Computed values

r2SCAN+rVV10 with HSE06 band edges run on InAs(110)/InGaAs2(112) [zincblende (110)] heterostructure, coincidence cell 2 (remark: not checked against measurements) finished: valence offset (film less substrate) = -0.05 eV, conduction offset (film less substrate) = -0.32 eV
r²SCAN run on CoNiPt2 intermetallic (space group #47) finished: reflectance (450 nm) = 66 %, reflectance (550 nm) = 68 %, reflectance (633 nm) = 67 %, reflectance (650 nm) = 67 %